{"compound": "In3Ag8", "space_group": "C2/m, no. 12", "method": "DFT (PBEsol)", "unit cell volume (Z = 2) [Å³]": 393.0}
{"compound": "AgWZr", "space_group": "P4/nmm, no. 129", "method": "SG4", "unit cell volume [Å³]": 107.1, "number of formula units Z": 2}
{"compound": "Pt2Li3F", "space_group": "R-3m, no. 166", "method": "r²SCAN+rVV10", "unit cell volume (hexagonal axes) [Å³]": 209.0, "number of atoms in the cell": 18, "volume per atom [Å³]": 11.61}
{"compound": "ZrHf2Se4Te2", "space_group": "P3m1, no. 156", "method": "rev-vdW-DF2", "volume of the conventional unit cell [Å³]": 238.1, "number of formula units Z": 1, "volume per atom [Å³]": 26.45}
{"compound": "LiAsF6 (lithium hexafluoroarsenate)", "space_group": "R-3, no. 148", "method": "DFT (PBE)", "volume of the unit cell (hexagonal axes) [Å³]": 307.1, "number of formula units Z": 3}
{"compound": "Cu24As7PoS31Br", "space_group": "Cm, no. 8", "method": "r²SCANh", "volume of the unit cell [Å³]": 2368, "number of atoms in the cell": 128, "volume per atom [Å³]": 18.50}
{"compound": "La3AsOS2", "space_group": "C2/m, no. 12", "method": "MACE-MPA-0+D3(BJ) (machine-learned potential)", "unit-cell volume [Å³]": 684.1, "number of atoms in the cell": 28}
{"compound": "GaInZn2Sr", "space_group": "Imm2, no. 44", "method": "DFT (PBEsol)", "unit cell volume [Å³]": 212.9, "number of atoms in the cell": 10}
{"compound": "AlIn8", "space_group": "I4/mmm, no. 139", "method": "DFT (LDA)", "unit cell volume [Å³]": 430.2, "number of formula units Z": 2}
{"compound": "Sr6CN2S", "space_group": "P4/mmm, no. 123", "method": "PET-MAD-S 1.6 (machine-learned potential)", "unit cell volume (Z = 1) [Å³]": 248.5}
{"compound": "BeReYB3", "space_group": "Pbam, no. 55", "method": "DFT (r2SCAN)", "unit cell volume (24 atoms) [Å³]": 262.8, "volume per atom [Å³]": 10.95}
{"compound": "MgPd5Hg2", "space_group": "I4/mmm", "method": "GAM", "remark": "doubtful: it relaxed to a cell whose proportions differ from the given one's by over 8%", "volume of the conventional unit cell (Z = 2) [Å³]": 283.1}
{"compound": "NiCoV2", "space_group": "P4/mmm, no. 123", "method": "DFT (PBEsol)", "cell volume (4 atoms) [Å³]": 45.28}
{"compound": "InGa3PNAs2", "space_group": "Pmm2", "method": "DFT (r2SCAN)", "volume of the unit cell [Å³]": 160.2, "number of formula units Z": 1}
{"compound": "W2NbS5Cl", "space_group": "Pm, no. 6", "method": "HSE06+D3", "cell volume V [Å³]": 310.1, "number of formula units Z": 2}
{"compound": "CoFeTaSi", "space_group": "F-43m, no. 216", "method": "DFT (r2SCAN)", "unit cell volume [Å³]": 198.0, "number of atoms in the cell": 16}
{"compound": "CdSi2", "space_group": "R-3m", "method": "DFT (PBEsol)", "unit-cell volume (hexagonal axes, 9 atoms) [Å³]": 179.6, "volume per atom [Å³]": 19.96}
{"compound": "NbTaO4", "space_group": "I4_1/a, no. 88", "method": "DFT (r2SCAN)", "cell volume [Å³]": 1129, "number of formula units Z": 16}
{"compound": "Cd4SeS3", "space_group": "P-43m, no. 215", "method": "DFT (PBEsol)", "unit cell volume [Å³]": 205.1, "number of formula units Z": 1}
{"compound": "GdLiSiO4", "space_group": "P4_122, no. 91", "method": "DFT (r2SCAN)", "conventional cell volume [Å³]": 318.1, "number of atoms in the cell": 28, "volume per atom [Å³]": 11.36}
{"compound": "Sn2InCuSiN4", "space_group": "P2_1/c, no. 14", "method": "r²SCAN+rVV10", "cell volume V [Å³]": 542.9, "number of atoms in the cell": 36}
{"compound": "Ti5Ge3", "space_group": "I4/mcm, no. 140", "method": "DFT (r2SCAN)", "cell volume V (Z = 4) [Å³]": 507.8, "volume per atom [Å³]": 15.87}
{"compound": "BiNbO4", "space_group": "P-1", "method": "r²SCAN+rVV10", "cell volume (24 atoms) [Å³]": 324.5, "volume per atom [Å³]": 13.52}
{"compound": "NdAlO3 (neodymium aluminate)", "space_group": "R-3c, no. 167", "method": "DFT (r2SCAN)", "conventional cell volume (hexagonal axes) [Å³]": 317.7, "number of atoms in the cell": 30}
{"compound": "PrCu2B2", "space_group": "Fmmm", "method": "DFT (r2SCAN)", "conventional cell volume (Z = 4) [Å³]": 253.4}
{"compound": "MgGeN2 (magnesium germanium nitride)", "space_group": "P3m1, no. 156", "method": "DFT (LDA)", "cell volume V [Å³]": 46.74, "number of formula units Z": 1}
{"compound": "SnZrPb2O6", "space_group": "Amm2, no. 38", "method": "MACE-MPA-0 (machine-learned potential)", "volume of the unit cell (20 atoms) [Å³]": 295.7}
{"compound": "Al2ScN3", "space_group": "Cm, no. 8", "method": "PET-OMAD-S+D3(BJ) (machine-learned potential)", "volume of the conventional unit cell (Z = 4) [Å³]": 271.7}
{"compound": "Cd3Mg", "space_group": "Pm-3m, no. 221", "method": "DFT (r2SCAN)", "unit cell volume [Å³]": 84.88, "number of atoms in the cell": 4, "volume per atom [Å³]": 21.22}
{"compound": "Pr2FeCrO6", "space_group": "P21/c", "method": "DFT (r2SCAN)", "volume of the unit cell (Z = 2) [Å³]": 236.6}
{"compound": "W2GaC", "space_group": "P63/mmc", "method": "hybrid DFT (HSE06)", "conventional cell volume (8 atoms) [Å³]": 105.3}
{"compound": "AlMgSbTe", "space_group": "Pc, no. 7", "method": "r²SCAN+rVV10", "unit-cell volume [Å³]": 1249, "number of formula units Z": 10}